First-principles data

At the LDA level, CuK2Rb3AsP in R-3m, no. 166 (R-3m order with 0% unlike pairs) (remark: doubtful: it includes the strain energy of another functional's geometry) shows an energy relative to the R3m order of 0.577 meV/atom.